Calculated properties

SevenNet-l3i5 (machine-learned potential) gives ordered Mg0.375Hg0.125Zn0.5S (space group P3m1, #156) a formation energy of -0.93 eV per atom.
DFT-HSE06 predicts that RaBe2P2 (space group I4/mmm) has a formation energy of -0.75 eV per atom.
r2SCAN+rVV10 predicts that Ca(ClO4)2·4H2O (space group P-1, #2) has a formation energy of -0.94 eV per atom. As measured, it has a formation enthalpy of -465.8 kcal/mol for Ca(ClO4)2(H2O)4 (298 K).
r2SCAN+U predicts that Ba3Cu3Sc4O12 (space group I4/mcm, #140) has a formation energy of -2.87 eV per atom.
r2SCAN+rVV10 gives NaBS2 (space group R-3c) a formation energy of -0.91 eV per atom.
DFT-r2SCAN predicts that Pd5AgAl6 (space group P2/m) has a formation energy of -0.75 eV per atom.
r2SCAN+U predicts that Ni2Mn3O8 (space group C2/m, #12) has a formation energy of -1.67 eV per atom.
MS2 gives α-BeCl2 (space group Ibam) a formation energy of -1.55 eV per atom. When it is measured, the formation enthalpy is -494 kJ/mol (SiS2 type).